{"formula": "Ge2InSbTe5", "sg": "P3m1, no. 156", "xc": "r2SCAN+rVV10", "states at the Fermi level [per eV per atom]": 0.33}
{"formula": "CGaMnNb", "sg": "P-3m1, no. 164", "xc": "r2SCAN", "states at the Fermi level [per eV per atom]": 0.40}
{"formula": "Ni3Si5Tb2", "sg": "Ibam, no. 72", "xc": "r2SCAN", "states at the Fermi level [per eV per atom]": 0.24}
{"formula": "ordered La3NSe1.5S0.5", "sg": "C2/m, no. 12", "xc": "r2SCAN", "states at the Fermi level [per eV per atom]": 0.41}